First-principles data

Ca2Sb2S5 (space group P21/c), holes by r2SCAN + SOC -> S at carrier concentration 1e+18 cm⁻³ and T = 300 K 498 μV/K, S at carrier concentration 1e+19 cm⁻³ and T = 300 K 300 μV/K, S at carrier concentration 1e+20 cm⁻³ and T = 300 K 113 μV/K, S at carrier concentration 1e+21 cm⁻³ and T = 300 K 37 μV/K
Mg4SnSe5 (space group Immm) by Hartree-Fock -> V/N 24 Å³ per atom